First-principles data

Formula & Symmetry & System & Method & Remark & Result \\
\hline
Sc4SnSbTe2 & No. 10 & - & r2SCAN+rVV10 & - & average Sc Bader charge 1.55 e; average Sn Bader charge -1.77 e; average Sb Bader charge -1.69 e; average Te Bader charge -1.38 e \\
orthorhombic Ni4B3 & - & - & DFT (r2SCAN) & - & shear modulus of elasticity 118 GPa; tensile modulus 310 GPa \\
CuAuZn & No. 107 & - & DFT (r2SCAN) & - & wavelength at the reflectance minimum 400 nm; reflectivity at the dip 40 % \\
FeCoB & No. 46 & - & DFT-PBEsol & - & volume 8.5 Å^3/atom \\
TlHo3Te2 & Immm & (103) surface & RPBE & - & DFT-RPBE adsorption energy E_ad of molecularly adsorbed H2 -0.11 eV \\
tetragonal perovskite SrHfO3 & - & point defect Hf_Sr & r2SCAN with HSE06 band edges & The perfect crystal gains by a distortion that a defect or a carrier set off in another calculation, so it is probably unstable at 0 K, and these numbers are for the undistorted form & (2+/+) defect level above the top of the valence band 4.83 eV; (+/0) defect level above the top of the valence band 5.25 eV; donor ionization energy (+/0) 0.47 eV; acceptor ionization energy (0/-) 5.30 eV; (0/-) defect level below the bottom of the conduction band 0.42 eV \\
Ti4GaC2 & No. 194 & - & DFT (r2SCAN) & - & crystal density 5.04 g/cm3; energy relative to the most stable decomposition products 43 meV per atom; cohesive energy of the solid 6.06 eV atom⁻¹; electronic density of states at the Fermi level N(E_F) 0.36 per eV per atom \\
Ag3Zn4 & No. 176 & - & DFT (r2SCAN) & - & B_0 104 GPa \\
wurtzite GaN & P63mc & Fe on Ga's site next to interstitial Ga & DFT (r2SCAN) & Fe_Ga–Ga_i(+2) has rearranged away from the named sites; Fe_Ga–Ga_i(+1) has rearranged away from the named sites & (2+/+) defect level above the top of the valence band 1.17 eV \\
BaCu2TiS4 & No. 23 & at 1.5 GPa & N12 & - & average electron effective mass 0.78 mₑ \\
CrRuRh2 & No. 139 & - & DFT (r2SCAN) & - & interband part of Im ε(ω) at a photon energy of 0.5 eV 78; interband part of Im ε(ω) at a photon energy of 0.75 eV 79; interband part of Im ε(ω) at a photon energy of 1 eV 78; interband part of Im ε(ω) at a photon energy of 1.25 eV 77; interband part of Im ε(ω) at a photon energy of 1.5 eV 72; interband part of Im ε(ω) at a photon energy of 2 eV 42 \\
U4ReOsAl6 & No. 164 & - & DFT-PBEsol & - & unit-cell edge length a 5.215 Å; lattice constant c 8.982 Å; crystal density 11.70 g/cm3; average nearest-neighbor distance 2.762 Å; shortest Os nearest-neighbour distance 2.691 Å; distance from osmium to the furthest atom in its first coordination sphere 3.039 Å \\
C3H2KN5O5 & No. 14 & - & r2SCAN+rVV10 & - & computed band gap energy E_g of the free-standing monolayer 2.48 eV; computed lowest single-layer direct bandgap 2.51 eV \\
Pd5In2Sn & No. 139 & - & DFT (r2SCAN) & - & Fermi-level DOS including spin-orbit effects 0.39 per eV per atom \\
VAgZn2 & P4/mmm & - & DFT (r2SCAN) & - & V-site V_zz -0.28 ×10²¹ V/m²; electric field gradient asymmetry η at the vanadium nucleus 0.00; V quadrupolar coupling constant C_Q (absolute value) 0.358 MHz; highest V NQR frequency 0.077 MHz; Ag-site V_zz 4.88 ×10²¹ V/m²; electric field gradient asymmetry η at the silver nucleus 0.00 \\
Rb3GdBr6 & No. 5 & - & hybrid DFT (HSE06) & - & computed VBM–CBM gap 5.60 eV \\
CuPt4Se8 & No. 216 & - & DFT (r2SCAN) & - & density of states at the Fermi level 0.39 per eV per atom \\
FrAuSiS3 & C2/m & at 300 K & r2SCAN+rVV10 & - & median heat-carrier MFP 8.4 nm; median group velocity of heat-carrying phonons 1.2 km/s; median lifetime of the phonons responsible for heat conduction 8.3 ps \\
ε-Fe5Al8 & - & dilute Ga dopant & DFT (r2SCAN) & it replaces Al; with a chemical potential of -0.25 eV for the replaced atom & solution energy relative to the elemental solute 0.01 eV \\
C2H4N4 & No. 9 & - & hybrid DFT (HSE06) & - & computed E_g (direct) 6.77 eV; computed E_g^SOC 6.77 eV \\
B4P3Sb & Amm2 & - & DFT (r2SCAN) & - & distance from boron to the furthest atom in its first coordination sphere 2.189 Å \\
Ho3GaS6 & Cmc21 & - & DFT (r2SCAN) & - & rms displacement of S along the a axis at 298 K 0.088 Å; rms displacement u_rms of S along [010] at T = 298 K 0.091 Å; rms vibrational amplitude of sulfur in the c direction at 298 K 0.089 Å \\
ordered Sn0.625Ge0.375 & No. 1 & - & HISS+SOC & - & computed VBM–CBM gap 0.00 eV \\
In2Al9GeAs2Sb10 & No. 6 & close pair & DFT-PBEsol & doubtful: the cell, or its vacuum, may be too small for this result & pair interaction energy E_int (negative values indicate attraction) -0.049 eV \\